Calculated properties

* AlMnSc2O6 (#146): HSE06 largest on-site spin moment 3.880 Bohr magnetons
* NiY2O4 (#139): r2SCAN largest on-site spin moment 1.508 Bohr magnetons
* YMnGeO5 (P-1): r²SCAN+rVV10 largest on-site spin moment 3.366 Bohr magnetons
* SrCuFe2F8 (Cmmm): r2SCAN largest on-site spin moment 3.929 Bohr magnetons